DFT results

crystal, theory, calculated energy gap [eV]
sodalite-type Sr4Al6O12Te, r2SCAN, 3.3